formula; space group; case; functional; remark; result
Zr2WN3; P-3m1; -; DFT (r2SCAN); -; "N(E) within ~0.2 eV of EF 0.445 states/eV per atom; direction-averaged ωp 7.167 eV; ħω_p,ab 7.244 eV; Drude plasma frequency for light polarized along c 7.011 eV; ⟨ρλ⟩ (orientational average) 7.157 10⁻¹⁶ Ω m²; product of resistivity and electron mean free path in the ab plane 6.621 10⁻¹⁶ Ω m²"
Na3RhH6; Pnma; -; DFT (r2SCAN); -; hole effective mass along the b axis 34 m_e
BaTe3; P-42_1m; interstitial H atom (H_i); r²SCAN+rVV10 with HSE06 band edges; further charges may be stable; "ZPL energy for hole capture by the -1 charge state 0.87 eV; relaxation energy for hole capture in charge state -1 0.25 eV; mean energy of the phonons coupled to hole capture by a centre of charge -1 33 meV; classical activation barrier to radiationless hole capture at a centre of charge -1 0.39 eV; luminescence peak if a centre of charge -1 captures a hole radiatively 0.62 eV; emission FWHM at room temperature for hole capture in charge state -1 0.28 eV"
KSeO2Cl; P21/m; -; DFT (PBEsol); -; Cl-site bond distance averaged over the first neighbor shell 2.640 Å